{"formula": "fcc Pd(100) with an orthorhombic PbZrO₃(001) (distorted by relaxation) overlayer", "xc": "r2SCAN+rVV10", "remark": "this method missed its lab check", "electronic permittivity of the film along the normal": 5.73}